AgAsSe2 (P4mm) was studied in DFT (r2SCAN), where its energy above the convex hull equals 43 meV atom⁻¹, its cohesive energy equals 2.81 eV per atom, its D(E_F) equals 0.04 per eV per atom, its bare Sommerfeld coefficient equals 0.36 mJ/(mol K²) and its density ρ equals 6.25 g/cm^3.
NbRuCoGa (F-43m) was studied in PBEsol+DMFT, where its γ_el equals 21.452 mJ/(mol K²).
CdPo (F-43m) was studied in r2SCAN+rVV10, where its vib. entropy (50 K) equals 28.8 J/(mol K), its vib. entropy (100 K) equals 55.0 J/(mol K), its vib. entropy (200 K) equals 86.8 J/(mol K), its vib. entropy (298 K) equals 106.2 J/(mol K), its vib. entropy (600 K) equals 140.8 J/(mol K) and its vib. entropy (1000 K) equals 166.2 J/(mol K).
TiTa3Si2 (Fmm2) was studied in PBEsol+DMFT, where its γ_el equals 9.498 mJ/(mol K²).
HfCu6Si2 (P4/mmm) was studied in DFT (r2SCAN), where its energy above the convex hull equals 48 meV atom⁻¹, its cohesive energy equals 4.55 eV per atom, its D(E_F) equals 0.33 per eV per atom, its bare Sommerfeld coefficient equals 7.02 mJ/(mol K²), its density ρ equals 8.80 g/cm^3 and its formation enthalpy with spin-orbit coupling equals -0.210 eV per atom.
Nb3Ir2Pt (P4/mmm) was studied in DFT (r2SCAN), where its energy above the convex hull equals 0.0 meV atom⁻¹, its cohesive energy equals 7.17 eV per atom, its D(E_F) equals 0.79 per eV per atom, its bare Sommerfeld coefficient equals 11.22 mJ/(mol K²), its density ρ equals 14.88 g/cm^3 and its formation enthalpy with spin-orbit coupling equals -0.629 eV per atom.
Within PBEsol+DMFT, V5S4 (I4/m) is found to have a γ_el of 18.900 mJ/(mol K²).
Within DFT (r2SCAN), GdYAgIn (F-43m) is found to have an energy above the convex hull of 5 meV atom⁻¹, a cohesive energy of 3.81 eV per atom, a D(E_F) of 0.50 per eV per atom, a bare Sommerfeld coefficient of 4.68 mJ/(mol K²) and a density ρ of 7.55 g/cm^3.
Sr3CaFe4O12 (Amm2) was studied in DFT (r2SCAN), where its energy above the convex hull equals 10 meV atom⁻¹, its cohesive energy equals 5.28 eV per atom, its D(E_F) equals 0.18 per eV per atom, its bare Sommerfeld coefficient equals 8.6 mJ/(mol K²) and its density ρ equals 5.40 g/cm^3.
Within DFT (r2SCAN), SrAu6Si (R-3m) is found to have an energy above the convex hull of 57 meV atom⁻¹, a cohesive energy of 3.70 eV per atom, a D(E_F) of 0.38 per eV per atom, a bare Sommerfeld coefficient of 7.20 mJ/(mol K²), a density ρ of 12.49 g/cm^3 and a formation enthalpy with spin-orbit coupling of -0.326 eV per atom.
Sc4Rh2CuAg (R-3m) was studied in DFT (r2SCAN), where its energy above the convex hull equals 32 meV atom⁻¹, its cohesive energy equals 4.86 eV per atom, its D(E_F) equals 0.61 per eV per atom, its bare Sommerfeld coefficient equals 11.52 mJ/(mol K²) and its density ρ equals 6.62 g/cm^3.
Within DFT (r2SCAN), Y2Cu2GeSi (P-6m2) is found to have an energy above the convex hull of 2 meV atom⁻¹, a cohesive energy of 4.85 eV per atom, a D(E_F) of 0.35 per eV per atom, a bare Sommerfeld coefficient of 4.98 mJ/(mol K²) and a density ρ of 5.95 g/cm^3.
Y6FeSb2 (P-62m) was studied in r2SCAN+rVV10, where its energy above the convex hull equals 27 meV atom⁻¹, its cohesive energy equals 4.70 eV per atom, its D(E_F) equals 0.63 per eV per atom, its bare Sommerfeld coefficient equals 13.50 mJ/(mol K²), its density ρ equals 5.65 g/cm^3 and its formation enthalpy with spin-orbit coupling equals -0.641 eV per atom.
Within r2SCAN+rVV10, Ba4Pt2Cl (R-3m) is found to have an energy above the convex hull of 0.0 meV atom⁻¹, a cohesive energy of 4.42 eV per atom, a D(E_F) of 0.44 per eV per atom, a bare Sommerfeld coefficient of 7.28 mJ/(mol K²), a density ρ of 6.10 g/cm^3 and a formation enthalpy with spin-orbit coupling of -1.165 eV per atom.
Within r2SCAN+U+rVV10, Rb3Mn2Cl7 (I4/mmm) is found to have a vib. entropy (50 K) of 85 J/(mol K), a vib. entropy (100 K) of 214 J/(mol K), a vib. entropy (200 K) of 389 J/(mol K), a vib. entropy (298 K) of 503 J/(mol K), a vib. entropy (600 K) of 707 J/(mol K) and a vib. entropy (1000 K) of 859 J/(mol K).
Within DFT (r2SCAN), Y6Mg23Ru (Fm-3m) is found to have an energy above the convex hull of 0.0 meV atom⁻¹, a cohesive energy of 2.46 eV per atom, a D(E_F) of 0.67 per eV per atom, a bare Sommerfeld coefficient of 47.1 mJ/(mol K²) and a density ρ of 2.71 g/cm^3.
Within r2SCAN, harmonic, at constant volume, RhTc2O6 (P-31m) is found to have a C_V(298 K) from r2SCAN harmonic phonons of 158.4 J/(mol K).
ZrMo2N4 (Cc) was studied in r2SCAN, quasi-harmonic to first order, at constant pressure, with the electrons' part, if any, where its r2SCAN-calculated heat capacity Cp at 300 K equals 120.4 J/(mol K).
Within PBEsol+DMFT, Mo2O3 (R-3c) (+2% axial strain along [11-20] at fixed cross-section) is found to have a γ_el of 1.180 mJ/(mol K²).
Within r2SCAN+rVV10, MgHf4Te8 (R-3m) is found to have an energy above the convex hull of 36 meV atom⁻¹, a cohesive energy of 4.67 eV per atom, a D(E_F) of 0.38 per eV per atom, a bare Sommerfeld coefficient of 11.6 mJ/(mol K²), a density ρ of 7.63 g/cm^3 and a formation enthalpy with spin-orbit coupling of -0.921 eV per atom.
SiCoGe (Pnma) (uniaxially strained by -2% along [010]) was studied in PBEsol+DMFT, where its γ_el equals 4.569 mJ/(mol K²).
Ru2MoGe (P4/mmm) was studied in DFT (r2SCAN), where its energy above the convex hull equals 69 meV atom⁻¹, its cohesive energy equals 5.62 eV per atom, its D(E_F) equals 0.62 per eV per atom, its bare Sommerfeld coefficient equals 5.84 mJ/(mol K²) and its density ρ equals 10.99 g/cm^3.
Within r2SCAN, harmonic, at constant volume, Ti3O4 (I4/mmm) is found to have a C_V(298 K) from r2SCAN harmonic phonons of 132.3 J/(mol K).
TiAl3 (P-1) was studied in PBEsol+DMFT, where its γ_el equals 4.432 mJ/(mol K²).